Computed values

In₂PdLu₆ (P-62m) / r2SCAN / cell volume: 233.8 Å³ / number of atoms in the cell: 9 / volume per atom: 25.97 Å³
CdZn5SSe5 (Cm) / HSE06 / cell volume: 564.3 Å³ / number of formula units Z: 2
Ge₃Si₃N₈ (P-6) / PBEsol / cell volume: 159.1 Å³ / number of formula units Z: 1
AlTaNb2W4 (C2/m) / PET-OMat-S (machine-learned potential) / cell volume (16 atoms): 268.6 Å³ / volume per atom: 16.79 Å³
ReMoS₄ (P-6m2) / PBE+D3(BJ) / cell volume: 102.1 Å³ / number of atoms in the cell: 6
Sc₂GeTe (R3m) / revTPSS / cell volume (hexagonal axes, 12 atoms): 273.4 Å³
SnAg₄SiS₂Te₄ (Cm) / r2SCAN / cell volume (24 atoms): 682.6 Å³
Bi₂CuAg₅ (Pm) / PET-MAD-S 1.6 (machine-learned potential) / cell volume (8 atoms): 159.3 Å³
BiLuTe₃ (R3m) / r²SCAN+rVV10 / cell volume (hexagonal axes): 504.5 Å³ / number of atoms in the cell: 15
Ga₅NP₃As (Imm2) / r²SCAN+D4 / cell volume: 368.3 Å³ / number of atoms in the cell: 20
NaClF₆ (R-3) / PBE0-1/3 / cell volume (hexagonal axes, 24 atoms): 313.5 Å³
Sr2ErBiO6 (P21/c) / r2SCAN / cell volume (20 atoms): 293.0 Å³
Lu4Zr3TiO14 (R-3m) / r2SCAN / cell volume (hexagonal axes): 824.1 Å³ / number of formula units Z: 3 / volume per atom: 12.49 Å³
Cd5MgS4Te2 (P3m1) / vdW-DF3-opt1 / cell volume: 328.3 Å³ / number of formula units Z: 1 / volume per atom: 27.36 Å³
Y2MnSi2 (C2/m) / r2SCAN / cell volume (20 atoms): 404.0 Å³
In3AlSb4 (P3m1) / PET-OMAD-S (machine-learned potential) / cell volume (8 atoms): 265.0 Å³